Within HSE06+SOC, positive charge carriers (holes) in Ba5 F1 Sb3 [I4/mcm, #140] is found to have a thermoelectric power (TEP) at 900 K with doping of 1e+18 per cubic centimetre of 520 μV K⁻¹, a thermoelectric power (TEP) at 900 K with doping of 1e+19 per cubic centimetre of 375 μV K⁻¹, a thermoelectric power (TEP) at 900 K with doping of 1e+20 per cubic centimetre of 194 μV K⁻¹ and a thermoelectric power (TEP) at 900 K with doping of 1e+21 per cubic centimetre of 48 μV K⁻¹.
Within HSE06+SOC, positive charge carriers (holes) in As2 S1 Te2 [P-1, #2] is found to have a thermoelectric power (TEP) at 900 K with doping of 1e+18 per cubic centimetre of -119 μV K⁻¹, a thermoelectric power (TEP) at 900 K with doping of 1e+19 per cubic centimetre of 388 μV K⁻¹, a thermoelectric power (TEP) at 900 K with doping of 1e+20 per cubic centimetre of 254 μV K⁻¹ and a thermoelectric power (TEP) at 900 K with doping of 1e+21 per cubic centimetre of 99 μV K⁻¹.
Within HSE06+SOC, electrons in Y4Hf3O12 [P-1] is found to have a thermoelectric power (TEP) at 900 K with doping of 1e+18 per cubic centimetre of -714 μV K⁻¹, a thermoelectric power (TEP) at 900 K with doping of 1e+19 per cubic centimetre of -516 μV K⁻¹, a thermoelectric power (TEP) at 900 K with doping of 1e+20 per cubic centimetre of -320 μV K⁻¹ and a thermoelectric power (TEP) at 900 K with doping of 1e+21 per cubic centimetre of -137 μV K⁻¹.
Holes in SnTa2O6 [C2/c] was studied in HSE06+SOC, where its thermoelectric power (TEP) at 900 K with doping of 1e+18 per cubic centimetre equals 684 μV K⁻¹, its thermoelectric power (TEP) at 900 K with doping of 1e+19 per cubic centimetre equals 486 μV K⁻¹, its thermoelectric power (TEP) at 900 K with doping of 1e+20 per cubic centimetre equals 289 μV K⁻¹ and its thermoelectric power (TEP) at 900 K with doping of 1e+21 per cubic centimetre equals 108 μV K⁻¹.